DFT results

## MgLi3H5 in P4/mbm
r2SCAN results
magnetic moment: 0.00 μB/formula unit

## Ca(OH)2·H2O in Pmm2
r2SCAN+D3 results
net magnetic moment: 0.00 μB per formula unit

## CoSbO3 in P21
r2SCAN+U+rVV10 results
total magnetic moment: 0.00 μB/formula unit

## CdBe2Te3 in Cmc21
r2SCAN results
magnetic moment: 0.00 μB per formula unit

## Ga2Au2GdSr in P-3m1
v2-sregTM results
remark: another spin order may be lower
magnetic moment per formula unit: 7.25 μB

## CuPdNi3 in Cmcm
r2SCAN results
remark: another spin order may be lower
total magnetic moment: 2.42 μB per formula unit

## FeMg2PN4 in Fmm2
HSE06 results
net moment per formula unit: 0.00 μB

## RuCoZrSc in F-43m
r2SCAN results
total magnetic moment: 0.00 μB/formula unit

## TcIn7Hg16Ag8Se32 in P1
r2SCAN+rVV10 results
remark: the magnetic order is undecided
total magnetic moment: 0.00 μB per formula unit

## Pd6NiNb in Fmmm
r2SCAN results
net magnetic moment: 0.00 μB/formula unit

## Mn3Ge in P6_3/mmc
LDA results
total spin moment: 3.65 μB/formula unit

## Zn2Pd3Mn in Cmmm
r2SCAN results
total spin moment: 0.00 μB per formula unit

## LaNi4Cu in P-6m2
r2SCAN results
total magnetic moment per formula unit: 1.04 μB

## GaTiSbO6 in P321
r2SCAN+rVV10 results
magnetic moment: 0.00 μB/formula unit

## InRh4As3 in Imm2
r2SCAN results
net magnetic moment: 0.00 μB per formula unit

## NiHf2Te2 in P-3m1
r2SCAN+rVV10 results
total magnetic moment per formula unit: 0.00 Bohr magnetons

## CoMnSe in F-43m
PBE results
remark: another spin order may be lower
total spin moment: 3.99 μB per formula unit

## 2H-WS2 in P63/mmc
r2SCAN results
total spin moment per formula unit: 0.00 μB

## PuAsN in Cmcm
r2SCAN results
magnetic moment: 4.13 μB/formula unit

## Ru3Gd in Pm-3m
LDA results
remark: another spin order may be lower
total magnetic moment: 6.37 μB/formula unit

## Al4ZnLiAs5 in I-4
r2SCAN results
magnetic moment: 0.00 μB/formula unit

## TiLiRb2Cl6 in C2/m
r2SCAN+U+rVV10 results
magnetic moment: 0.00 μB/formula unit

## Cu3Pt2Co in Pmmm
r2SCAN-L results
remark: another spin order may be lower
total spin moment per formula unit: 2.38 μB

## Cd2Cr4TeS7 in R3m
r2SCAN results
net magnetic moment: 12.00 μB/formula unit